tetragonal BaTiHO2 (P4/mbm, No. 127) | r2SCAN meta-GGA | unit cell volume: 130.2 Å³ | number of formula units Z: 2 | volume per atom: 13.02 Å³
cubic Sc2RhBi (Fm-3m, No. 225) | r2SCAN meta-GGA | volume of the unit cell: 326.9 Å³ | number of atoms in the cell: 16 | volume per atom: 20.43 Å³
orthorhombic Li2AgAuPd2O4 (Pmm2, No. 25) | DFT (PBE) | volume of the unit cell: 257.0 Å³ | number of atoms in the cell: 20
Ba2SnIn (Cm) | PET-MAD-S 1.6 (machine-learned potential) | unit cell volume (Z = 2): 367.0 Å³
orthorhombic Ba2HgS5 (Pnma, No. 62) | HSE06+D3 | unit cell volume: 843.2 Å³ | number of atoms in the cell: 32
orthorhombic ScIrGa2 (Cmcm, No. 63) | r2SCAN+SOC | unit-cell volume (16 atoms): 267.3 Å³
orthorhombic Sc2SiAs (Cmcm, No. 63) | r2SCAN meta-GGA | conventional cell volume (16 atoms): 311.0 Å³ | volume per atom: 19.44 Å³
Ba3SiO5 (I4/mcm) | rigid-ion Morse (force field) | conventional cell volume (Z = 4): 611.4 Å³
hexagonal Li3P (P63/mmc, No. 194) | PBEsol+D3 | volume of the conventional unit cell: 112.0 Å³ | number of atoms in the cell: 8 | volume per atom: 14.00 Å³
monoclinic SrCa3Ir2Au2In8 (Cm, No. 8) | HSE06 hybrid DFT | cell volume: 757.1 Å³ | number of formula units Z: 2 | volume per atom: 23.66 Å³
tetragonal VClF (I41md, No. 109) | r2SCAN+U | cell volume (Z = 8): 447.1 Å³ | volume per atom: 18.63 Å³
TlCuS (P4/nmm) | rVV10 | unit cell volume (6 atoms): 129.4 Å³
cubic V6TeSe (Pm-3, No. 200) | HSE06 hybrid DFT | volume of the unit cell: 107.8 Å³ | number of formula units Z: 1
monoclinic Ti4MnCo (P2/m, No. 10) | DFT-LDA | unit cell volume (Z = 1): 79.83 Å³ | volume per atom: 13.31 Å³
trigonal WTi2S6 (P-31m, No. 162) | OFR2 | unit cell volume (9 atoms): 164.7 Å³
orthorhombic NpRu6Ga5 (Cmmm, No. 65) | r2SCAN meta-GGA | unit-cell volume (Z = 2): 343.9 Å³